DFT results

## HfCo5Al4 (space group P4/mmm)
r²SCAN results
energy above hull: 78 meV/atom
cohesive energy: 4.90 eV/atom
states at Fermi level: 0.26 per eV per atom
unenhanced Sommerfeld coefficient: 6.2 mJ/(mol K²)
density: 7.81 g/cm³
formation energy with spin-orbit coupling: -0.468 eV/atom

## Zr₂NiTe₄ (space group No. 8)
r2SCAN+rVV10 results
energy above hull: 26 meV/atom
cohesive energy: 4.73 eV/atom
states at Fermi level: 0.14 per eV per atom
unenhanced Sommerfeld coefficient: 2.24 mJ/(mol K²)
density: 6.85 g/cm³
formation energy with spin-orbit coupling: -0.882 eV/atom

## MoWO₄ (space group No. 65), ε_[001] = -1.5%, uniaxial
PBEsol+DMFT results
electronic heat capacity coefficient γ: 4.656 mJ/(mol K²)

## Ni₃MgP₂ (space group No. 12)
r2SCAN, quasi-harmonic to first order, at constant pressure, with the electrons' part, if any results
heat capacity at constant pressure at 300 K by r2SCAN: 138.0 J/(mol K)

## Zn₁₁FeHf (space group No. 12)
r²SCAN results
energy above hull: 35 meV/atom
cohesive energy: 2.17 eV/atom
states at Fermi level: 0.29 per eV per atom
unenhanced Sommerfeld coefficient: 8.8 mJ/(mol K²)
density: 8.49 g/cm³
formation energy with spin-orbit coupling: -0.077 eV/atom

## Au₂RhLa₂ (space group No. 12)
r²SCAN results
energy above hull: 4 meV/atom
cohesive energy: 4.88 eV/atom
states at Fermi level: 0.61 per eV per atom
unenhanced Sommerfeld coefficient: 7.20 mJ/(mol K²)
density: 10.33 g/cm³
formation energy with spin-orbit coupling: -0.861 eV/atom

## Sr6Mg23Cd (space group Fm-3m)
first-order quasi-harmonic phonons in HSE06 (with r2SCAN's k-mesh correction) results
mean linear thermal expansion at 300 K by HSE06: 20.7 10⁻⁶/K
mean Grüneisen parameter at 300 K by HSE06: 1.25
thermal pressure coefficient at 300 K by HSE06: 1.75 MPa/K
Reuss bulk modulus at 300 K by HSE06: 26.9 GPa
heat capacity at constant pressure at 300 K by HSE06: 744 J/(mol K)
volume at 300 K with vibrations by HSE06: 28.83 Å³ per atom

## L12 Fe3Ni (space group Pm-3m)
r²SCAN results
energy above hull: 85 meV/atom
cohesive energy: 4.64 eV/atom
states at Fermi level: 0.97 per eV per atom
unenhanced Sommerfeld coefficient: 9.16 mJ/(mol K²)
density: 8.06 g/cm³

## Ti2NbBi (space group P4/mmm)
r²SCAN results
energy above hull: 55 meV/atom
cohesive energy: 4.65 eV/atom
states at Fermi level: 0.70 per eV per atom
unenhanced Sommerfeld coefficient: 6.60 mJ/(mol K²)
density: 8.86 g/cm³
formation energy with spin-orbit coupling: -0.098 eV/atom

## Al₆VNb (space group No. 123)
r²SCAN results
energy above hull: 6 meV/atom
cohesive energy: 4.48 eV/atom
states at Fermi level: 0.15 per eV per atom
unenhanced Sommerfeld coefficient: 2.88 mJ/(mol K²)
density: 4.20 g/cm³

## Al₂Sr₃P₄ (space group No. 58)
r2SCAN+rVV10 results
vibrational entropy (50 K): 22.5 J/(mol K)
vibrational entropy (100 K): 78.3 J/(mol K)
vibrational entropy (200 K): 182.7 J/(mol K)
vibrational entropy (298 K): 259.2 J/(mol K)
vibrational entropy (600 K): 407.7 J/(mol K)
vibrational entropy (1000 K): 520.2 J/(mol K)

## Al₃Rh₇ (space group No. 12)
r²SCAN results
energy above hull: 83 meV/atom
cohesive energy: 5.50 eV/atom
states at Fermi level: 0.61 per eV per atom
unenhanced Sommerfeld coefficient: 14.3 mJ/(mol K²)
density: 9.78 g/cm³

## Y₂Ge₃N₄ (space group No. 28)
PET-MAD, harmonic, at constant volume, on a structure that the potential relaxed and DFT didn't results
harmonic heat capacity at 298 K by a learned potential: 176.4 J/(mol K)

## Sc3Mg2Ag3 (space group Immm)
r²SCAN results
energy above hull: 26 meV/atom
cohesive energy: 3.20 eV/atom
states at Fermi level: 0.65 per eV per atom
unenhanced Sommerfeld coefficient: 12.24 mJ/(mol K²)
density: 5.13 g/cm³

## GaInZnTeSe₃ (space group No. 1)
r2SCAN+rVV10 results
vibrational entropy (50 K): 42.7 J/(mol K)
vibrational entropy (100 K): 108.5 J/(mol K)
vibrational entropy (200 K): 206.5 J/(mol K)
vibrational entropy (298 K): 271.6 J/(mol K)
vibrational entropy (600 K): 390.6 J/(mol K)
vibrational entropy (1000 K): 479.5 J/(mol K)

## Sn₃VLa (space group No. 194)
r²SCAN results
energy above hull: 33 meV/atom
cohesive energy: 4.14 eV/atom
states at Fermi level: 0.06 per eV per atom
unenhanced Sommerfeld coefficient: 0.75 mJ/(mol K²)
density: 7.25 g/cm³
formation energy with spin-orbit coupling: -0.468 eV/atom

## SnNiCe (space group No. 62)
r²SCAN results
energy above hull: 27 meV/atom
cohesive energy: 4.59 eV/atom
states at Fermi level: 1.05 per eV per atom
unenhanced Sommerfeld coefficient: 7.44 mJ/(mol K²)
density: 8.13 g/cm³
formation energy with spin-orbit coupling: -0.627 eV/atom
experiment: Sommerfeld coefficient = 57 mJ/(mol K²) (single crystal, zero field, C/T extrapolated linearly from 0.3-0.8 K to 0 K, specific heat)

## Al₄GaAgS₈ (space group No. 216)
r2SCAN, harmonic results
ratio of the lowest phonon gap's upper edge to its lower (1 if there is no gap) by r2SCAN: 1.02
zero-point energy by r2SCAN: 47.3 meV per atom
vibrational entropy at 298 K by r2SCAN: 346 J/(mol K)

## MgNa₂GeO₄ (space group No. 7)
r²SCAN results
isochoric heat capacity (50 K): 22.4 J/(mol K)
isochoric heat capacity (100 K): 64.8 J/(mol K)
isochoric heat capacity (200 K): 123.2 J/(mol K)
isochoric heat capacity (298 K): 152.8 J/(mol K)
isochoric heat capacity (600 K): 184.8 J/(mol K)
isochoric heat capacity (1000 K): 193.6 J/(mol K)

## PdSeO3 (space group P21/m)
r2SCAN+rVV10 results
isochoric heat capacity (50 K): 18.5 J/(mol K)
isochoric heat capacity (100 K): 41.5 J/(mol K)
isochoric heat capacity (200 K): 74.0 J/(mol K)
isochoric heat capacity (298 K): 93.5 J/(mol K)
isochoric heat capacity (600 K): 114.5 J/(mol K)
isochoric heat capacity (1000 K): 121.0 J/(mol K)

## ThIr3B2 (space group P6/mmm)
r²SCAN results
vibrational entropy (50 K): 28.8 J/(mol K)
vibrational entropy (100 K): 75.6 J/(mol K)
vibrational entropy (200 K): 145.2 J/(mol K)
vibrational entropy (298 K): 195.0 J/(mol K)
vibrational entropy (600 K): 292.8 J/(mol K)
vibrational entropy (1000 K): 367.2 J/(mol K)

## Al₁₂Cu₇La₂ (space group No. 147)
r²SCAN results
energy above hull: 62 meV/atom
cohesive energy: 4.05 eV/atom
states at Fermi level: 0.31 per eV per atom
unenhanced Sommerfeld coefficient: 15.3 mJ/(mol K²)
density: 4.98 g/cm³

## GaAs (space group No. 36)
GGA-PBEsol results
mean linear thermal expansion coefficient at 300 K: 5.440 10⁻⁶/K
mean Grüneisen parameter at 300 K: 0.663
heat capacity at constant pressure at 300 K: 46.66 J/(mol K)
entropy at 298.15 K: 66.68 J/(mol K)
experiment: GaAs (F-43m): Grüneisen parameter = 0.75 (high-temperature value, thermal expansion), standard entropy = 64 J/(mol K); GaAs (zincblende, F-43m): linear thermal expansion coefficient = 5.74 10⁻⁶/K (293 K), heat capacity = 50.6 J/(mol K) (300 K)

## Rh6AuIn5 (space group Cmmm)
r²SCAN results
energy above hull: 0.0 meV/atom
cohesive energy: 4.45 eV/atom
states at Fermi level: 0.19 per eV per atom
unenhanced Sommerfeld coefficient: 5.4 mJ/(mol K²)
density: 11.8 g/cm³
formation energy with spin-orbit coupling: -0.444 eV/atom

## Ta₄VTiHf₂Ge₄ (space group No. 38)
PBEsol+DMFT results
electronic heat capacity coefficient γ: 15.41 mJ/(mol K²)

## RhIr (space group No. 166)
r²SCAN results
entropy at 298.15 K: 67.88 J/(mol K)

## PtIr (space group No. 166)
PET-OMAD-S (machine-learned potential) results
lowest optical phonon at the zone centre (negative if imaginary): 113.3 cm⁻¹
mean linear thermal expansion coefficient at 300 K: 5.276 10⁻⁶/K
thermal expansion coefficient across the c axis at 300 K: 4.464 10⁻⁶/K
thermal expansion coefficient along the c axis at 300 K: 6.901 10⁻⁶/K
mean Grüneisen parameter at 300 K: 1.689
heat capacity at constant pressure at 300 K: 48.50 J/(mol K)

## Ta4Nb5Au (space group P4/mmm)
r²SCAN results
energy above hull: 47 meV/atom
cohesive energy: 6.76 eV/atom
states at Fermi level: 1.06 per eV per atom
unenhanced Sommerfeld coefficient: 25.0 mJ/(mol K²)
density: 12.8 g/cm³
formation energy with spin-orbit coupling: -0.034 eV/atom

## SnAlNi₆ (space group No. 123)
r²SCAN results
energy above hull: 12 meV/atom
cohesive energy: 4.61 eV/atom
states at Fermi level: 0.41 per eV per atom
unenhanced Sommerfeld coefficient: 7.76 mJ/(mol K²)
density: 8.78 g/cm³
formation energy with spin-orbit coupling: -0.267 eV/atom

## WTaNaN₄ (space group No. 62)
PET-MAD, harmonic, on a structure that the potential relaxed and DFT didn't results
ratio of the lowest phonon gap's upper edge to its lower (1 if there is no gap) by a learned potential: 1.06
zero-point energy by a learned potential: 71.4 meV per atom
vibrational entropy at 298 K by a learned potential: 139.3 J/(mol K)

## V3Ni4P4 (space group Pm)
r²SCAN results
energy above hull: 5 meV/atom
cohesive energy: 4.97 eV/atom
states at Fermi level: 0.33 per eV per atom
unenhanced Sommerfeld coefficient: 8.7 mJ/(mol K²)
density: 6.25 g/cm³

## VCr₃GaTe₈ (space group No. 160)
r2SCAN+rVV10 results
vibrational entropy (50 K): 75 J/(mol K)
vibrational entropy (100 K): 202 J/(mol K)
vibrational entropy (200 K): 389 J/(mol K)
vibrational entropy (298 K): 510 J/(mol K)
vibrational entropy (600 K): 731 J/(mol K)
vibrational entropy (1000 K): 896 J/(mol K)